First-principles data

In6 N5 P1 (No. 8) was studied in PBEsol, where its volume of the conventional unit cell (24 atoms) equals 405.1 Å³.
MgZnO2 (Pmm2) was studied in PBEsol, where its volume of the conventional unit cell equals 114.6 Å³, its number of atoms in the cell equals 12 and its volume per atom equals 9.549 Å³.
ordered CdSe0.5Te0.5 (No. 156) was studied in Stillinger-Weber (force field), where its volume of the conventional unit cell equals 122.9 Å³, its number of atoms in the cell equals 4 and its volume per atom equals 30.73 Å³.
Al1 Mo1 Ti2 (No. 123) was studied in LDA, where its volume of the conventional unit cell (4 atoms) equals 60.89 Å³ and its volume per atom equals 15.22 Å³.
Within MACE-MPA-0 (machine-learned potential), Mg5 Zr3 (No. 139) is found to have a volume of the conventional unit cell of 358.4 Å³ and a number of formula units Z of 2.
Cu1 Ti1 W2 (No. 99) was studied in LDA, where its volume of the conventional unit cell equals 57.43 Å³ and its number of formula units Z equals 1.
Within r2SCAN, Chevrel phase CaMo6S8 is found to have a volume of the conventional unit cell (hexagonal axes, 45 atoms) of 841.5 Å³ and a volume per atom of 18.70 Å³.
Within MACE-MPA-0 (machine-learned potential), ordered Ta0.75Nb0.25P2 (No. 1) is found to have a volume of the conventional unit cell (12 atoms) of 191.6 Å³.